## monoclinic europous iodide (EuI2)
r²SCAN+rVV10 results
vibrational contribution to the entropy at 50 K: 39.6 J/(mol K)
vibrational contribution to the entropy at 100 K: 81.6 J/(mol K)
vibrational contribution to the entropy at 200 K: 130.8 J/(mol K)
vibrational contribution to the entropy at 298 K: 159.9 J/(mol K)
vibrational contribution to the entropy at 600 K: 212.1 J/(mol K)
vibrational contribution to the entropy at 1000 K: 250.2 J/(mol K)

## hexagonal YPd$_6$Si$_4$ (P-6m2)
r2SCAN meta-GGA results
energy above the ground-state hull: 14 meV atom⁻¹
E$_{coh}$: 5.11 eV atom⁻¹
DOS at the Fermi level: 0.37 per eV per atom
bare linear specific-heat coefficient γ$_b$: 9.7 mJ/(mol K²)
crystal density: 8.29 g/cm^3